Simulation summary

1. Tl4CdHgSi2Se8 in P-42m: SOGGA11-X theoretical smallest direct gap 2.900 eV, median energy of the optical transitions 6.557 eV
2. dehydroxylated pyrophyllite (Al2Si4O11) in P-1, +1.5% uniaxial strain along [010]: DD-r²SCANH theoretical smallest direct gap 8.791 eV
3. Cu2ZnGa2Se5 in Cm: r²SCANh theoretical smallest direct gap 0.907 eV
4. rhombohedral ordered CaS₀.₅Se₀.₅ in No. 166, uniaxially strained by +1.5% along [0001]: DD-PBE0 theoretical smallest direct gap 4.193 eV
5. monoclinic InGaAl₂N₄ in No. 12, P = 12 GPa: HSE theoretical smallest direct gap 3.936 eV
6. Y2SnSe4 in C2/m: HSE theoretical smallest direct gap 1.898 eV
7. rhombohedral Ga₂AlB₂As₅ in No. 160: HSE theoretical smallest direct gap 0.839 eV
8. orthorhombic Be₂Cd₃STe₄ in No. 44, P = 8 GPa: HSEsol theoretical smallest direct gap 1.979 eV
9. orthorhombic sodium tetrachloromercurate in No. 65: LDA theoretical smallest direct gap 2.233 eV
10. rhombohedral Mg₂GaAl₃O₈ in No. 160: evGW0@r²SCAN theoretical smallest direct gap 6.862 eV
11. trigonal Ga₄P₂AsSb in No. 156, uniaxially strained by +1% along [1-100]: HSE theoretical smallest direct gap 0.223 eV
12. Zn5Hg2S6Se in Imm2: GW (G₀W₀@r²SCAN) theoretical smallest direct gap 1.309 eV